Simulation summary

orthorhombic Ca<sub>2</sub>SnTiO<sub>6</sub> [#25] by SevenNet-l3i5 (machine-learned potential) => volume of the conventional unit cell 130.3 Å³, number of atoms in the cell 10, volume per atom 13.03 Å³
Hf2CSi [Imm2] by DFT (PBEsol) => volume of the conventional unit cell (8 atoms) 114.1 Å³, volume per atom 14.26 Å³
orthorhombic KNaAuSb [#38] by r2SCAN+rVV10 => volume of the conventional unit cell (16 atoms) 469.6 Å³
orthorhombic CaPdAu [#74] by SevenNet-0 (machine-learned potential) => volume of the conventional unit cell (12 atoms) 246.3 Å³
orthorhombic Li<sub>2</sub>SiSe<sub>2</sub>S [#36] by DFT (PBEsol) => volume of the conventional unit cell 513.5 Å³, number of formula units Z 4, volume per atom 21.39 Å³
Cd2HgS3 [I4/mmm] by DFT (r2SCAN) => volume of the conventional unit cell (12 atoms) 247.9 Å³, volume per atom 20.66 Å³
tetragonal Mn<sub>2</sub>FeNi [#99] by DFT (r2SCAN) => volume of the conventional unit cell (Z = 1) 50.96 Å³
rhombohedral Bi<sub>2</sub>Mg<sub>4</sub>O<sub>9</sub> [#167] by DFT (r2SCAN) => volume of the conventional unit cell (hexagonal axes, Z = 6) 1117 Å³, volume per atom 12.41 Å³
Pd4Te3S5 [R3] by PET-OMat-S (machine-learned potential) => volume of the conventional unit cell (hexagonal axes) 725.0 Å³, number of formula units Z 3
YCr2Si2C [P4/mmm] by DFT (PBEsol) => volume of the conventional unit cell (Z = 1) 79.62 Å³
orthorhombic ZrTiSi<sub>2</sub> [#26] by DFT (PBE) => volume of the conventional unit cell 131.5 Å³, number of atoms in the cell 8
monoclinic Sr<sub>3</sub>Ni<sub>2</sub>Ge<sub>4</sub>O<sub>14</sub> [#5] by PBE+U => volume of the conventional unit cell (46 atoms) 633.0 Å³
rhombohedral Sc<sub>2</sub>BiAlO<sub>6</sub> [#146] by DFT (LDA) => volume of the conventional unit cell (hexagonal axes) 335.0 Å³, number of formula units Z 3
ZnTa2O6 [P42/mnm] by HSEsol => volume of the conventional unit cell 202.3 Å³, number of formula units Z 2, volume per atom 11.24 Å³
orthorhombic CeYSc<sub>2</sub>O<sub>6</sub> [#31] by r2SCAN+U => volume of the conventional unit cell 254.2 Å³, number of formula units Z 2
monoclinic Li<sub>5</sub>V<sub>4</sub>O<sub>9</sub> [#8] by r2SCAN+U => volume of the conventional unit cell (36 atoms) 310.3 Å³, volume per atom 8.620 Å³